Computed values

r²SCAN+U run on Cr2O4Si (Fddd) finished: net spin moment = 0.00 μB/atom
r2SCAN run on FeGeMg2O6 (Cc) finished: net spin moment = 0.00 μB/atom